Computed values

According to PET-MAD-S 1.6 (machine-learned potential), scheelite-type lutetium vanadate (I4₁/a, no. 88) has a volume of the conventional unit cell (24 atoms) of 271.4 Å³.

At the HSE06 hybrid DFT level, TaRuFeAl (F-43m, no. 216) shows a volume of the conventional unit cell (Z = 4) of 217.2 Å³.

At the rev-vdW-DF2 level, 1T-titanium disulphide shows a volume of the conventional unit cell (3 atoms) of 55.98 Å³ and a volume per atom of 18.66 Å³.

At the GGA-PBEsol level, CaAlGe (P-6m2, no. 187) shows a volume of the conventional unit cell (3 atoms) of 66.82 Å³ and a volume per atom of 22.27 Å³.

According to SCAN, wurtzite indium monoarsenide has a volume of the conventional unit cell of 112.5 Å³, a number of atoms in the cell of 4 and a volume per atom of 28.14 Å³.

At the r2SCAN meta-GGA level, Fe₃Pt₅Al (C2, no. 5) shows a volume of the conventional unit cell of 256.9 Å³ and a number of formula units Z of 2.

At the HSE06 hybrid DFT level, SrLa₂Sc₂Al₂SiO₁₂ (I4₁/acd, no. 142) shows a volume of the conventional unit cell of 2032 Å³, a number of atoms in the cell of 160 and a volume per atom of 12.70 Å³.

According to r2SCAN meta-GGA, half-Heusler MgPdSb has a volume of the conventional unit cell (12 atoms) of 249.5 Å³.

At the DFT-LDA level, ordered ScIn₀.₅Ga₀.₅O₃ (Cm, no. 8) shows a volume of the conventional unit cell of 244.6 Å³ and a number of atoms in the cell of 20.

According to r2SCAN meta-GGA, LaY5Al3 (P-62m) has a volume of the conventional unit cell (18 atoms) of 490.7 Å³.

According to r²SCAN+D4, Bi2TeS2 (R3m) has a volume of the conventional unit cell (hexagonal axes, Z = 3) of 435.8 Å³.

At the r2SCAN meta-GGA level, MnAu₆In (P4/mmm, no. 123) shows a volume of the conventional unit cell (Z = 1) of 142.1 Å³.

According to GGA-PBEsol, Zr₅Pb₃Te (P6₃/mcm, no. 193) has a volume of the conventional unit cell (18 atoms) of 406.1 Å³.

According to r2SCAN meta-GGA, Zr₃WSi₂ (Fmm2, no. 42) has a volume of the conventional unit cell of 426.1 Å³ and a number of formula units Z of 4.

At the WC level, LaFeSi3 (I4mm) shows a volume of the conventional unit cell (10 atoms) of 167.4 Å³ and a volume per atom of 16.74 Å³.

According to PET-OMat-S (machine-learned potential), FeMn2 (P-3m1) has a volume of the conventional unit cell of 33.43 Å³, a number of formula units Z of 1 and a volume per atom of 11.14 Å³.

According to GGA-PBEsol, NaLiTa₂O₆ (R3, no. 146) has a volume of the conventional unit cell (hexagonal axes) of 340.0 Å³ and a number of formula units Z of 3.

At the SevenNet-l3i5 (machine-learned potential) level, antiperovskite Sc3AlC (Pm-3m) shows a volume of the conventional unit cell of 91.85 Å³ and a number of formula units Z of 1.

At the r²SCAN+rVV10 level, GeBrCl (Pnma, no. 62) shows a volume of the conventional unit cell of 319.1 Å³ and a number of formula units Z of 4.

According to GGA-PBEsol, Tm₆ZnSb₂ (P-62m, no. 189) has a volume of the conventional unit cell of 227.3 Å³, a number of formula units Z of 1 and a volume per atom of 25.26 Å³.

At the GGA-PBE level, Sc2InN3 (P-3m1) shows a volume of the conventional unit cell of 72.21 Å³, a number of atoms in the cell of 6 and a volume per atom of 12.03 Å³.

According to r²SCANh, TiV2O7 (Pa-3) has a volume of the conventional unit cell (Z = 4) of 622.4 Å³ and a volume per atom of 15.56 Å³.

At the MACE-MPA-0 (machine-learned potential) level, Fe4Rh5Zn (P4/mmm) shows a volume of the conventional unit cell (Z = 1) of 137.7 Å³.

According to r²SCAN+rVV10, VPb3 (Pm-3n) has a volume of the conventional unit cell (8 atoms) of 211.7 Å³.

At the r²SCAN+U level, Cu2CoF6 (C2/m) shows a volume of the conventional unit cell of 216.7 Å³ and a number of formula units Z of 2.

At the r²SCAN+U level, K2Mn2O3 (P21/c) shows a volume of the conventional unit cell of 223.2 Å³ and a number of formula units Z of 2.

At the r2SCAN meta-GGA level, Cs₂K₂B₁₀O₁₇ (C2/c, no. 15) shows a volume of the conventional unit cell of 1663 Å³, a number of formula units Z of 4 and a volume per atom of 13.41 Å³.

According to GGA-PBEsol, Zr₄RuCo (I422, no. 97) has a volume of the conventional unit cell of 224.7 Å³ and a number of formula units Z of 2.

According to r2SCAN meta-GGA, ThIrSb (Pnma, no. 62) has a volume of the conventional unit cell of 274.4 Å³ and a number of formula units Z of 4.

According to GGA-PBEsol, Sc₆O₅N (P-3m1, no. 164) has a volume of the conventional unit cell (Z = 1) of 129.7 Å³ and a volume per atom of 10.81 Å³.

At the HSE06 hybrid DFT level, aluminum(III) oxide (Al₂O₃) (R3m, no. 160) shows a volume of the conventional unit cell (hexagonal axes, Z = 3) of 135.0 Å³.

At the MACE-MPA-0 (machine-learned potential) level, Hf2TiSiO8 (Cmm2) shows a volume of the conventional unit cell of 261.5 Å³ and a number of atoms in the cell of 24.